DFT results

Q: What does r²SCAN+U+rVV10 give for monoclinic Cl4 Co1 Tl2 [P2₁/m]?
A: The band centre from the valence band top (filled shells, Cl 3p) is -2.07 eV.

Task: estimate the r²SCAN+rVV10 result for P6₃/mmc Cr₂AlC(0001) on top of Pnma SnS(100).
Answer: shortest distance across 2.20 Å and interface dipole 0.388 eV

Q: What does DFT-r2SCAN give for cubic Ca1 Cu3 Ga2 O12 Sb2 [Pn3̄]?
A: The bulk modulus is 208 GPa.

Q: What does r²SCAN+rVV10 give for C8H20AlN3 [P-1]?
A: The formation energy is -0.13 eV per atom.

Q: What does r²SCAN+D3(BJ) give for rhombohedral N2 O2 Pt1 [R3̄m] (-2.4% axial strain in the [11̄00] direction) (remark: doubtful: two programs disagree under rev-vdW-DF2)?
A: The lattice constant c is 23.78 Å.

Q: What does DFT-r2SCAN give for orthorhombic Ho1 Ni1 Si2 [Cmcm]?
A: The interband ε2 (0.5 eV) is 43, the interband ε2 (0.75 eV) is 23, the interband ε2 (1 eV) is 17, the interband ε2 (1.25 eV) is 15, the interband ε2 (1.5 eV) is 17 and the interband ε2 (2 eV) is 18.

Task: estimate the r²SCAN+rVV10 and r²SCAN result for Na2Te [Fm-3m].
Answer: mean longitudinal polar phonon 24 meV

Task: estimate the r²SCAN+rVV10 result for Fm3̄m Au(100) on top of P4₂/mnm CoF₂(110).
Answer: shortest distance across 2.47 Å and interface dipole -0.525 eV

Task: estimate the DFT-r2SCAN result for tetragonal Rh6 V1 Zr1 [P4/mmm].
Answer: bulk modulus 251 GPa

Q: What does HSE06+SOC give for holes in orthorhombic Mg1 O3 Sn2 [Pnma]?
A: The Seebeck coefficient at 300 K (doping 1e+18 per cm³) is 496 μV/K, the Seebeck coefficient at 300 K (doping 1e+19 per cm³) is 299 μV/K and the Seebeck coefficient at 300 K (doping 1e+20 per cm³) is 115 μV/K.

Task: estimate the rev-vdW-DF2 result for MoPtSe3Te [Cm].
Answer: volume 22.2 Å³ per atom

Q: What does rVV10 give for a sheet of GaSF [Pnnm] (1 layer)?
A: The cleavage energy is 0.43 J/m².

Task: estimate the r²SCAN+rVV10 result for the interface between Ni(001) and ZrO₂(210) (polar orthorhombic hafnia type).
Answer: spacing 1.48 Å

Task: estimate the r²SCAN+rVV10 result for Ba2Al2S5 [C2/c].
Answer: elastic constant (C11) 52.5 GPa, elastic constant (C12) 31.0 GPa, elastic constant (C13) 32.1 GPa, elastic constant (C22) 58.4 GPa, elastic constant (C23) 23.5 GPa and elastic constant (C33) 76.7 GPa

Task: estimate the r²SCAN+rVV10 shifted to the HSE06 gap result for monoclinic B1 K1 P2 Rb2 [C2/c].
Answer: calculated onset above band gap 0.33 eV, onset of direct absorption at 10 per μm 2.86 eV, direct absorption at 589 nm 0.00 per μm and efficiency of an ideal solar cell 0.5 μm thick by direct absorption 7.9 %

Task: estimate the r²SCAN+SOC result for negative charge carriers (e⁻) in defect chalcopyrite ZnGa₂S₄.
Answer: Seebeck coefficient at 600 K (doping 1e+18 per cm³) -409 μV/K, Seebeck coefficient at 600 K (doping 1e+19 per cm³) -219 μV/K and Seebeck coefficient at 600 K (doping 1e+20 per cm³) -82 μV/K

Q: What does r²SCAN+rVV10 give for rhombohedral Ba3 Mn1 S6 U1 [R3̄c] (at T = 600 K)?
A: The median free path (heat carriers) is 18 nm, the median speed (heat carriers) is 2.3 km/s and the median lifetime (heat carriers) is 6.3 ps.

Q: What does DFT-r2SCAN give for LaMnGa3 [Pm-3m]?
A: The volume is 20.4 Å³ per atom.

Task: estimate the r²SCAN+SOC result for holes in chalcopyrite AgAlTe₂.
Answer: highest power factor over relaxation time (with a coefficient of at least 100 microvolt per K, 300 K) 5.8 ×10¹⁰ W/(m K² s)

Q: What does DFT-r2SCAN give for tetragonal Ge2 H1 Mg1 Tb2 [P4/mbm]?
A: The resistivity at 300 K of a square wire 8 nm wide in r2SCAN is 42.4 μΩ cm.

Task: estimate the DFT-r2SCAN result for orthorhombic Al8 O14 Si1 [Pmc2₁].
Answer: mean longitudinal polar phonon 91 meV

Task: estimate the DFT-r2SCAN result for trigonal Ga2 In7 [P3̄1m].
Answer: states at the Fermi level 0.40 per eV per atom

Q: What does DFT-r2SCAN give for tetragonal Au2 Ta1 [P4/nmm]?
A: The formation energy is -0.10 eV per atom.

Task: estimate the DFT-r2SCAN result for rhombohedral Fe1 Hf2 V3 [R3̄m].
Answer: volume 15.7 Å³ per atom